With PBEsol, we obtain for ordered AlAs0.5Sb0.5 (No. 115) (remark: doubtful) an average high-frequency dielectric constant of 11.24 and a zero-frequency electronic refractive index (directional average) of 3.352.
Calculations on Mg2BN2H (No. 12) with r²SCAN yield a net spin moment of 0.00 μB per atom.
With r²SCAN, we obtain for CuGeP2 (No. 122) a mass per unit volume of 4.43 g/cc, a signed distance to the hull of all other phases (positive above) of 60 meV per atom, a cohesive energy Ec of 3.72 eV per atom and a total DOS at the Fermi energy of 0.54 per eV per atom.
With r²SCAN, we obtain for VCrRbF6 (No. 74) a heat of formation of -3.13 eV per atom.
With r2SCAN+rVV10, we obtain for CsAtF6 (No. 148) a mass per unit volume of 5.22 g/cc.
With r2SCAN+D4, we obtain for 1T-zirconium disulfide a mass per unit volume of 3.71 g/cc and a signed distance to the hull of all other phases (positive above) of -57 meV per atom. When it is measured, the density is 3.82 g/cm³ (pycnometry).
With PBEsol0, we obtain for MgZnO2 (P3m1) a computed band gap of 3.99 eV. In the lab, Mg0.5Zn0.5O (alloy) shows a band gap of 4.5 eV (film, metastable solid solution).
With r²SCAN, we obtain for Na2CuPd2O4 (Cm) (remark: the magnetic order is undecided) a maximum local magnetic moment of 0.61 μ_B, a net magnetization of 0.11 T and a lowest energy among non-FM spin configurations, referenced to FM of 0.0 meV per magnetic atom.